Calculated properties

IrI2Cl (C2/m)
functional: r2SCAN+rVV10
mean Bader charge (Ir): 0.43 e
mean Bader charge (I): 0.00 e
mean Bader charge (Cl): -0.43 e

NaVO2(IO3)2·H2O (P2_1)
functional: r2SCAN+rVV10
field gradient Vzz (Na): 0.31 ×10²¹ V/m²
field gradient's asymmetry (Na): 0.69
quadrupole coupling size (Na): 0.770 MHz
highest NQR line (Na): 0.414 MHz
field gradient Vzz (V): 4.63 ×10²¹ V/m²
field gradient's asymmetry (V): 0.70